Calculated properties

With DFT (r2SCAN), we obtain for the (013) face of Ba$_2$Sb$_2$Te$_5$ in P2$_1$2$_1$2$_1$ a surface ionization potential (IP) of 4.26 eV.

With hybrid DFT (HSE06), we obtain for the (001) face of yttrium vanadium oxide YVO$_4$ in Cmcm (outermost layer half a layer of Y, subsurface O, from the bulk band edges) a surface ionization potential (IP) of 6.92 eV.

With r²SCAN+rVV10, we obtain for the (0001) face of manganese gallium sulfide Mn$_2$Ga$_2$S$_5$ in P$\bar{3}$m1 a surface ionization potential (IP) of 4.69 eV.

With r²SCAN+D3(BJ), we obtain for an isolated sheet of Ga$_6$Te$_5$Se in Cm (1 layer) (remark: doubtful) a surface ionization potential (IP) of 5.25 eV.